DFT results

Within r2SCAN+U, MnCr(PO4)2 (P21/m) is found to have a heat capacity Cv at 50 K of 17 J/(mol K), a heat capacity Cv at 100 K of 64 J/(mol K), a heat capacity Cv at 200 K of 143 J/(mol K), a heat capacity Cv at 298 K of 191 J/(mol K), a heat capacity Cv at 600 K of 258 J/(mol K) and a heat capacity Cv at 1000 K of 282 J/(mol K).
ZnAs (Pbca) was studied in r2SCAN, where its heat capacity Cv at 50 K equals 17.2 J/(mol K), its heat capacity Cv at 100 K equals 33.8 J/(mol K), its heat capacity Cv at 200 K equals 44.6 J/(mol K), its heat capacity Cv at 298 K equals 47.4 J/(mol K), its heat capacity Cv at 600 K equals 49.2 J/(mol K) and its heat capacity Cv at 1000 K equals 49.6 J/(mol K).
tetragonal Cu₂MgSnTe₄ (copper magnesium tin telluride) (I4̄) was studied in r2SCAN+rVV10, where its heat capacity Cv at 50 K equals 86.4 J/(mol K), its heat capacity Cv at 100 K equals 146.4 J/(mol K), its heat capacity Cv at 200 K equals 182.4 J/(mol K), its heat capacity Cv at 298 K equals 191.2 J/(mol K), its heat capacity Cv at 600 K equals 197.6 J/(mol K) and its heat capacity Cv at 1000 K equals 198.4 J/(mol K).
triclinic Rb₄PbO₄ (rubidium lead oxide) (P1̄) was studied in r2SCAN, where its heat capacity Cv at 50 K equals 91.8 J/(mol K), its heat capacity Cv at 100 K equals 145.8 J/(mol K), its heat capacity Cv at 200 K equals 188.1 J/(mol K), its heat capacity Cv at 298 K equals 204.3 J/(mol K), its heat capacity Cv at 600 K equals 218.7 J/(mol K) and its heat capacity Cv at 1000 K equals 222.3 J/(mol K).
rhombohedral KZn(BH₄)₃ (R3) was studied in r2SCAN, where its heat capacity Cv at 50 K equals 60 J/(mol K), its heat capacity Cv at 100 K equals 100 J/(mol K), its heat capacity Cv at 200 K equals 151 J/(mol K), its heat capacity Cv at 298 K equals 185 J/(mol K), its heat capacity Cv at 600 K equals 269 J/(mol K) and its heat capacity Cv at 1000 K equals 335 J/(mol K).
Within r2SCAN+rVV10, cubic AgBi₅Se₈ (silver bismuth selenide) (F4̄3m) is found to have a heat capacity Cv at 50 K of 195 J/(mol K), a heat capacity Cv at 100 K of 291 J/(mol K), a heat capacity Cv at 200 K of 332 J/(mol K), a heat capacity Cv at 298 K of 342 J/(mol K), a heat capacity Cv at 600 K of 347 J/(mol K) and a heat capacity Cv at 1000 K of 349 J/(mol K).
Within r2SCAN+rVV10, Sr2MgBi2 (Cmc21) is found to have a heat capacity Cv at 50 K of 66.0 J/(mol K), a heat capacity Cv at 100 K of 100.0 J/(mol K), a heat capacity Cv at 200 K of 117.0 J/(mol K), a heat capacity Cv at 298 K of 121.0 J/(mol K), a heat capacity Cv at 600 K of 124.0 J/(mol K) and a heat capacity Cv at 1000 K of 124.5 J/(mol K).
monoclinic Sr₂VN₃ (strontium vanadium nitride) (C2/c) was studied in r2SCAN, where its heat capacity Cv at 50 K equals 25.8 J/(mol K), its heat capacity Cv at 100 K equals 60.0 J/(mol K), its heat capacity Cv at 200 K equals 97.8 J/(mol K), its heat capacity Cv at 298 K equals 117.0 J/(mol K), its heat capacity Cv at 600 K equals 138.6 J/(mol K) and its heat capacity Cv at 1000 K equals 145.2 J/(mol K).